Simulation summary

r2SCAN+rVV10 predicts that PrOBr(001) (P4/nmm) covered by Ta2B(001) (I4/mcm) (remark: this method failed a lab check: work of separation) has a work of separation W_sep of 0.74 J/m2.
r2SCAN+rVV10 gives AgAlS2(101) (I-42d) covered by Zr3Al3C5(0001) (P63/mmc) (remark: this method failed a lab check: work of separation) a work of separation W_sep of 1.80 J/m2.